ScIrGa₅ (#123) by hybrid DFT (HSE06) => volume of the unit cell (Z = 1) 119.7 Å³, volume per atom 17.10 Å³
In₂MoO₆ (#121) by PET-OMAD-S (machine-learned potential) => volume of the unit cell (18 atoms) 232.0 Å³